Calculated properties

Crystal	Symmetry	Case	Functional	Remark	Result
FePb/a-Al₂O₃ interface	-	-	DFT-r2SCAN	a learned potential made the glass; this method failed a lab check: effective work function on HfO₂	Φ_m,eff 4.232 eV
Au3Cu7	C2/m	-1.2% uniaxial strain along [100]	EAM (force field)	-	strain energy 0.822 meV per atom; σ_uniaxial (tensile > 0) -1.675 GPa
TlAmMo₂O₈	P4/nnc	-	r2SCAN shifted to the HSE06 gap	-	static refractive index n(0) 2.01; optical permittivity ε_opt 4.05; real refractive index (589 nm) 2.05; long-wavelength birefringence 0.030; birefringence value (Δn) at λ = 589 nm 0.034; Abbe number V_d 33
BaLa₃In₄	Pmma	-	DFT-r2SCAN	-	electric field gradient (EFG) V_zz at barium nuclei -6.87 ×10²¹ V/m²; EFG asymmetry (Ba) 0.45; absolute value of eQV_zz/h at the barium nucleus 39.2 MHz; Ba NQR frequency ν_NQR (highest line) 20.2 MHz